Computed values

When Ag2In2Sn (Cm) is calculated with LDA, the volume of the unit cell is 209.8 Å³, the number of formula units Z is 2 and the volume per atom is 20.98 Å³.
We ran PBE on SnSiC2 (R3m) and found that its conventional cell volume (hexagonal axes) is 166.6 Å³, its number of atoms in the cell is 12 and its volume per atom is 13.88 Å³.
When Sc2Zn (I4/mmm) is calculated with TPSS, the volume of the unit cell is 123.2 Å³ and the number of formula units Z is 2.
We ran CHGNet 0.3.0 (machine-learned potential) on NaNbO3 (Pnma) and found that its cell volume (20 atoms) is 246.5 Å³.
When BaLa2Co (R3m) is calculated with PBEsol, the volume of the conventional unit cell (hexagonal axes) is 415.3 Å³, the number of formula units Z is 3 and the volume per atom is 34.61 Å³.
When ZrTi4N5 (Immm) is calculated with MACE-MPA-0 (machine-learned potential), the conventional cell volume is 203.4 Å³ and the number of atoms in the cell is 20.
We ran r2SCAN on InGaAs2 (P3m1) and found that its volume of the unit cell is 102.4 Å³, its number of formula units Z is 1 and its volume per atom is 25.60 Å³.
We ran r2SCAN on HfSn(BO3)2 (R-3) and found that its unit cell volume (hexagonal axes) is 361.2 Å³ and its number of formula units Z is 3.
We ran HSE06 on MgCdTeS (Cm) and found that its unit cell volume is 458.6 Å³ and its number of formula units Z is 4.
We ran PET-OMAD-S (machine-learned potential) on HfVSi (P4/nmm) and found that its unit cell volume (Z = 2) is 93.40 Å³.
When YC6 (Pm-3m) is calculated with TPSS, the cell volume V is 68.59 Å³, the number of atoms in the cell is 7 and the volume per atom is 9.798 Å³.
When LiScSTe (Pmm2) is calculated with PBE, the unit-cell volume (Z = 1) is 90.72 Å³ and the volume per atom is 22.68 Å³.
When Ga6Al2As7Sb (Cm) is calculated with HSE06, the unit-cell volume is 755.1 Å³ and the number of formula units Z is 2.
When AgCd2BO4 (I-42m) is calculated with WC, the volume of the conventional unit cell is 199.2 Å³ and the number of formula units Z is 2.
We ran HSE06+D3 on Rb2S (Pnma) and found that its unit-cell volume is 388.4 Å³ and its number of atoms in the cell is 12.
When TiTaGaC (R3m) is calculated with r2SCAN, the unit cell volume (hexagonal axes) is 166.4 Å³ and the number of formula units Z is 3.
When WCu (P4/nmm) is calculated with MACE-MPA-0 (machine-learned potential), the volume of the conventional unit cell (4 atoms) is 56.15 Å³ and the volume per atom is 14.04 Å³.
We ran rev-vdW-DF2 on SbB3N4 (Pm) and found that its unit cell volume is 76.26 Å³, its number of atoms in the cell is 8 and its volume per atom is 9.532 Å³.
We ran LDA on ThAl (Cmcm) and found that its unit cell volume is 203.2 Å³ and its number of formula units Z is 4.
We ran PBE on In2NTe (R-3m) and found that its unit cell volume (hexagonal axes) is 250.5 Å³ and its number of atoms in the cell is 12.
We ran r2SCAN on HgZn(SCN)4 (I-4) and found that its volume of the unit cell is 568.7 Å³, its number of atoms in the cell is 28 and its volume per atom is 20.31 Å³.
When YIrAl6 (P4/mmm) is calculated with LDA, the unit-cell volume (Z = 1) is 144.9 Å³.
When RuIr (P-6m2) is calculated with PET-OMat-S (machine-learned potential), the conventional cell volume (Z = 1) is 28.27 Å³.
We ran PBE on Li5MnO3 (C2/m) and found that its volume of the conventional unit cell is 338.0 Å³ and its number of formula units Z is 4.
We ran r2SCAN+rVV10 on YNbO4 (C2/m) and found that its unit-cell volume (Z = 4) is 364.6 Å³.
We ran r2SCAN on Ca2TiReO6 (P2_1/c) and found that its unit-cell volume is 228.6 Å³, its number of atoms in the cell is 20 and its volume per atom is 11.43 Å³.
When MgCdS2 (I-42d) is calculated with HSE06, the volume of the conventional unit cell (16 atoms) is 384.3 Å³.
When NbNi2Cu3Al2 (P3m1) is calculated with PET-OMat-S (machine-learned potential), the unit cell volume (8 atoms) is 108.4 Å³.
When Mg3Pt4Zn (P4/mmm) is calculated with r2SCAN, the volume of the conventional unit cell (8 atoms) is 120.6 Å³.
When YGaN2 (P-4m2) is calculated with LDA, the volume of the unit cell is 56.98 Å³, the number of atoms in the cell is 4 and the volume per atom is 14.25 Å³.
We ran r2SCAN+rVV10 on Ti2RuCuP2 (P-4m2) and found that its unit cell volume (Z = 1) is 80.70 Å³ and its volume per atom is 13.45 Å³.
We ran PBEsol on SrAl2TiO6 (P4/mmm) and found that its volume of the unit cell (Z = 1) is 98.05 Å³.